First-principles data

Calculations on Cd7Cr22S40 in C2 with r2SCAN yield a net magnetisation per formula unit of 66.00 μB.

Calculations on PtSnO4 in Pmc21 with r2SCAN yield a magnetic moment of 0.00 μB/formula unit.

Calculations on AgZn2BO4 in I-42m with HSE06 yield a magnetic moment per formula unit of 0.00 μB.

Calculations on Co3RuSi4 in R3 with r2SCAN yield a total spin moment of 0.00 μB/formula unit.

Calculations on Zr2SiO6 in C2/c with r2SCAN yield a net magnetisation per formula unit of 0.00 μB.

With r2SCAN, we obtain for NiAlF6 in C2/m (remark: another spin order may be lower) a total spin moment of 1.00 μB per formula unit.

With PBEsol, we obtain for MnRu2Sb in R-3m a net moment per formula unit of 0.00 μB.

With r2SCAN+rVV10, we obtain for tin(II) bromide in P63/m a magnetic moment per formula unit of 0.00 μB.